Simulation summary

potassium sodium osmium oxide (K2Na3OsO6) (space group C2/m) by r²SCAN -> cohesive energy E_c including the spin-orbit interaction 4.03 eV atom⁻¹
iridium sulfide (Ir3S4) (space group C2/m) by r²SCAN -> cell volume per atom 16 Å3/atom
LaAg4Al2 intermetallic (space group I4/mmm) by BEEF-vdW -> enthalpy of formation -0.2 eV atom⁻¹
NbSe2Br2 (space group C2/m) by r²SCAN+SOC (remark: The undoped crystal's own electrons and holes change the coefficient by 10 μV/K or more up to 10¹⁹ per cm³ at 900 K, and the second set's often at heavier doping and lower temperature too. Those values, of which some even have their sign reversed, hang on the gap, and on giving electrons and holes the same relaxation time. r2SCAN usually makes a gap too narrow. HSE06 gives these bands a gap of 1.73 eV) -> Seebeck coefficient α at 600 K without doping -478 μV/K, Seebeck coefficient α at 900 K without doping -376 μV/K
Sr(NO3)2 (space group Pa-3), F_O by HSE -> transition level ε(+/0) measured from the VBM 2.12 eV, transition level ε(+/0) measured down from the CBM 3.76 eV, transition level ε(0/-) measured from the VBM 2.69 eV, transition level ε(0/-) measured down from the CBM 3.19 eV
4H-SiC(000-1) covered by YAs by r²SCAN -> specific interfacial energy 2.30 J/m²
C22H30N12NiO8 (space group P-1) by r²SCAN+rVV10 -> EFG tensor eigenvalue V_zz for Ni 5.53 ×10²¹ V/m², η_Q(Ni) 0.18, Ni quadrupolar coupling constant C_Q (absolute value) 21.6 MHz, position of the highest-frequency peak in the nickel NQR spectrum 10.9 MHz
cesium rubidium cadmium phosphide (CsRbCd2P2) (space group P4mm), -0.8% biaxial strain parallel to (001) by HSE -> cell volume per atom 29 Å3/atom
calcium platinum oxide (CaPt3O6) (space group Cmmm), temperature: 300 by r²SCAN -> κ_L along c at 300 K (r2SCAN-BTE) 50.15 W/(m·K)
Zr2Pd9Au intermetallic (space group P4/mmm) by r²SCAN -> mean ε2 over 800–2500 nm (interband only, no Drude term) 24
C10H12N2O5 (space group P21) by r²SCAN+rVV10 -> theoretical minimum vertical gap between the valence and conduction bands 4.17 eV
B3PSb2 (space group P3m1) by r²SCAN -> softest optical mode frequency at q = 0 (negative if unstable) 62.23 cm-1